When P at the Al position (P(Al)) in glassy aluminum-oxygen (40 at.% Al and 60 at.% O) (mean value for the sites sampled) is calculated with HSE06 (remark: this method failed its lab check; a learned potential made the glass), the effective correlation energy U (charge +1) is -1.77 eV and the effective correlation energy U (charge 0) is 3.03 eV. When BiGa2O6As (space group C2/c, #15) is calculated with r2SCAN (remark: has imaginary modes), the most imaginary phonon frequency is -57 cm-1, the highest phonon frequency is 834 cm-1 and the highest longitudinal phonon frequency at gamma is 831 cm-1. When ZrBaN2 (space group I-42d, #122) is calculated with PET-MAD-S 1.6 (machine-learned potential), the lowest optical phonon at the zone centre (negative if imaginary) is 102.0 cm⁻¹. We ran r2SCAN+rVV10 with HSE06 band edges on Al at the Mg position (Al(Mg)) in ZnMgSe2 (space group R3m, #160) and found that its transition level above valence band (+1/0) is 2.73 eV and its transition level below conduction band (+1/0) is 0.04 eV. We ran r2SCAN on CaMgAg (space group Cmcm) and found that its resistivity times mean free path along worst axis is 17.7 ×10⁻¹⁶ Ω m². We ran r2SCAN+U+rVV10 on Mn3GeBr8 (space group R-3m, #166) and found that its gap slope with pressure is -44.7 meV/GPa, its computed gap slope with log volume is 0.86 eV, its computed least direct gap slope with log volume is 1.90 eV, its log moment slope with log volume is 0.02 and its hydrostatic bulk modulus is 19.3 GPa. We ran r2SCAN on Cd2CaKF8 (space group Pmmm, #47) and found that its electron mass (along b) is 1.3 m_e and its electron mass (along a) is 3.1 m_e. When GaCr3 (space group Fm-3m, #225) is calculated with AM05+SOC, the density of states within about 0.2 eV of the Fermi level is 0.536 states/eV per atom, the largest spin moment on one atom is 1.919 μB and the largest orbital moment on one atom, in size is 0.008 μB. When Cu2C4N2H4SI2 (space group P-1, #2) is calculated with r2SCAN+rVV10, the energy above hull is 192 meV/atom, the cohesive energy is 4.35 eV/atom, the density is 3.67 g/cm³ and the formation energy with spin-orbit coupling is -0.074 eV/atom. We ran r2SCAN on InRhTi2 (space group P4/mmm, #123) and found that its energy of formation is -0.52 eV per atom. When F at the O position (F(O)) in scheelite strontium tungstate (space group I4_1/a, #88) is calculated with HSE06, the transition level above valence band (+1/0) is 4.17 eV, the transition level below conduction band (+1/0) is 1.88 eV, the transition level above valence band (0/-1) is 5.48 eV and the transition level below conduction band (0/-1) is 0.57 eV. When Ca8Sr3Ba5Si8 (space group Pm, #6) is calculated with r2SCAN+rVV10, the volume is 31.7 Å³ per atom.